When BiBaO<sub>2</sub>Cl (space group Cmcm, #63) (at T = 600 K) is calculated with DFT-r2SCAN, the lattice thermal conductivity along the a axis within a single 100 nm grain is 1.5 W m⁻¹ K⁻¹, the intragranular κ<sub>lat</sub> along the b axis (grain size 100 nm) is 0.50 W m⁻¹ K⁻¹ and the intragranular κ<sub>lat</sub> along the c axis (grain size 100 nm) is 2.8 W m⁻¹ K⁻¹.

We ran rVV10 on W2TiMoTe8 (space group #187) and found that its mean density of states in a window of roughly ±0.4 eV centred on E<sub>F</sub> is 0.315 states/eV per atom, its polycrystalline shear modulus in the Voigt-Reuss-Hill approximation is 22.17 GPa, its E<sub>VRH</sub> is 55.63 GPa, its C<sub>11</sub> is 97.12 GPa, its C<sub>12</sub> is 30.96 GPa and its C<sub>13</sub> is 15.82 GPa.

We ran DFT-r2SCAN on Ni<sub>3</sub>La (space group R-3m, #166) and found that its distance between nearest nickel atoms is 2.45 Å and its d<sub>NN</sub>(La–Ni) is 2.89 Å.

We ran DFT-r2SCAN on Al<sub>2</sub>MgGeN<sub>4</sub> (space group I-42m, #121) and found that its vibrational free energy F<sub>vib</sub> at T = 50 K is 91 meV per atom, its vibrational free energy F<sub>vib</sub> at T = 100 K is 91 meV per atom, its vibrational free energy F<sub>vib</sub> at T = 200 K is 87 meV per atom, its vibrational free energy F<sub>vib</sub> at T = 298 K is 77 meV per atom, its vibrational free energy F<sub>vib</sub> at T = 600 K is 18 meV per atom and its vibrational free energy F<sub>vib</sub> at T = 1000 K is -113 meV per atom.

When MnAg<sub>2</sub>SiSe<sub>4</sub> (space group I-42m, #121) is calculated with r²SCAN+rVV10, the Néel transition temperature is 10 K, the T<sub>MF</sub> is 24 K, the Weiss temperature θ<sub>W</sub> is -37 K, the magnon bandwidth is 3.1 meV and the maximum spin wave speed c<sub>max</sub> is 2.7 km s⁻¹.

We ran MACE-MPA-0+D3(BJ) (machine-learned potential) on Zn<sub>2</sub>SSe (space group R3m, #160) (+1% (0001) biaxial strain) and found that its strain energy is 1.843 meV per atom and its mean in-plane stress (negative in compression) is 1.375 GPa.

We ran r²SCAN+rVV10 on Th3Tl5 (space group Cmcm) and found that its formation energy per atom is -0.28 eV/atom.

We ran DFT-r2SCAN on Ta-Ni glass (20 at.% Ni, balance Ta) (remark: a learned potential made the glass; some cells are partly ordered; not converged) and found that its Seebeck coefficient at 300 K is 3.0 μV K⁻¹.

We ran r²SCAN+U on Ni<sub>4</sub>Cu<sub>3</sub>LaO<sub>12</sub> (space group Im-3, #204) and found that its elastic constant C<sub>11</sub> is 330 GPa, its elastic constant C<sub>12</sub> is 132 GPa and its elastic constant C<sub>44</sub> is 89.6 GPa.

We ran r²SCAN+U on vanadium dioxide(A) (space group P4/ncc, #130) (at T = 600 K) and found that its phonon thermal conductivity (κ<sub>ph</sub>) is 4.4 W m⁻¹ K⁻¹, its isotopically pure lattice thermal conductivity is 4.4 W m⁻¹ K⁻¹, its lattice thermal conductivity including grain-boundary scattering (100 nm grains) is 3.4 W m⁻¹ K⁻¹, its phonon thermal diffusivity D<sub>ph</sub> is 1.3 mm²/s, its constant-volume heat capacity is 3.31 MJ/(m³ K) and its anharmonic phonon linewidth as a percentage of phonon frequency (weighted by heat capacity) is 3.2.

We ran DFT-r2SCAN on SrNb6Sn6 (space group P6/mmm) (remark: metallic, and in good metals electrons carry most of the heat) and found that its B/G ratio is 1.61, its compressional wave velocity is 5.16 km s⁻¹, its transverse sound velocity is 3.01 km s⁻¹, its average elastic wave velocity v<sub>m</sub> is 3.34 km s⁻¹, its Θ<sub>D</sub> is 355 K and its minimum lattice thermal conductivity is 0.79 W m⁻¹ K⁻¹.

When Fm-3m CaF2(111) on Fm-3m BaF2(111) is calculated with r²SCAN+rVV10 with HSE06 band edges, the valence-band offset (film minus the substrate) is -0.408 eV and the conduction-band offset (film minus the substrate) is 0.249 eV.

When a-HfO<sub>2</sub> with a crystalline Ru<sub>3</sub>Ir metal gate, interfacial oxygen 4.5 nm⁻² is calculated with r²SCAN with HSE06 band edges (remark: a learned potential made the glass; doubtful), the hole barrier height is 2.735 eV.

When Zr<sub>4</sub>BaTe<sub>8</sub> (space group R-3m, #166) is calculated with r²SCAN+rVV10, the formation energy per atom is -1.19 eV/atom.

We ran DFT-r2SCAN on AuSe<sub>2</sub> (space group Pma2, #28) and found that its free-carrier plasma frequency is 0.60 eV, its r.m.s. Fermi speed is 2.78 ×10⁵ m/s, its bulk resistivity × electron mean free path is 422 ×10⁻¹⁶ Ω m², its plasma frequency along the direction where it is lowest is 0.55 eV, its maximum plasma frequency is 0.63 eV and its ρλ along the most favorable axis is 399 ×10⁻¹⁶ Ω m².

We ran r²SCAN+D3(BJ) on 3R-MoSSe (space group R3m, #160) and found that its V/N is 19.1 Å³ per atom.